Calculated properties

HSE06 hybrid DFT run on Fe2AgS3 in P21/c, (010) surface, 9.2 Å film (remark: doubtful: it includes the strain energy of another functional's geometry) finished: surface energy = 0.04 J/m2
r2SCAN meta-GGA run on AgBa3IO7 in Cmcm, (021) surface finished: surface energy = 0.61 J/m2
HSE06 hybrid DFT run on FeNi3P2 in C2/c, (110) surface, 13.5 Å thick film (remark: doubtful: it includes the strain energy of another functional's geometry) finished: surface energy = 1.37 J/m2
r2SCAN meta-GGA run on Al8Mn4Sc in I4/mmm, (100) surface finished: surface energy = 1.59 J/m2
r2SCAN meta-GGA run on AlO3V in R-3, (0001) surface finished: surface energy = 1.71 J/m2
WC run on CuNiRhTa in I-4m2, (100) surface, 3.8 Å thick film (remark: doubtful: it includes the strain energy of another functional's geometry) finished: surface energy = 2.93 J/m2
r2SCAN meta-GGA run on Ba2O6SeSr in Fm-3m, (210) surface finished: surface energy = 1.01 J/m2
r²SCAN+rVV10 run on Au3Ca2In5 in Cmc21, (010) surface finished: surface energy = 0.95 J/m2